DFT results

## CaFe4Al8 (#139)
DFT-r2SCAN results
cell volume V: 385.8 Å³
number of formula units Z: 2

## C19H14FN3O3 (P-1)
r2SCAN+rVV10 results
volume of the conventional unit cell (Z = 2): 774.4 Å³
volume per atom: 9.680 Å³

## cesium trifluoride (#166)
DFT-r2SCAN results
volume of the conventional unit cell (hexagonal axes): 231.1 Å³
number of atoms in the cell: 12

## LaZrAs (#129)
DFT-r2SCAN results
cell volume V: 149.5 Å³
number of formula units Z: 2
volume per atom: 24.92 Å³

## Cu3NbSe2S2 (#35)
DFT-r2SCAN results
unit cell volume (Z = 2): 346.1 Å³

## BaRuV2O8 (#164)
MACE-MPA-0 (machine-learned potential) results
unit cell volume: 197.5 Å³
number of formula units Z: 1

## BiRhRuO6 (#1)
r2SCAN+rVV10 results
unit-cell volume: 838.8 Å³
number of formula units Z: 8

## Pd3Mg7 (#229)
DFT-PBEsol results
volume of the conventional unit cell (40 atoms): 788.4 Å³

## FeBSe3 (#12)
r2SCAN+rVV10 results
unit cell volume: 366.0 Å³
number of formula units Z: 4
volume per atom: 18.30 Å³

## Sc6Cd5Si (Cmmm)
DFT-HSE06 results
volume of the unit cell: 509.2 Å³
number of formula units Z: 2
volume per atom: 21.22 Å³

## ScTi3Fe8Si4 (#221)
DFT-r2SCAN results
volume of the conventional unit cell (16 atoms): 183.7 Å³

## Na8Ti5O14 (P-1)
r2SCAN+U results
unit-cell volume: 630.7 Å³
number of formula units Z: 2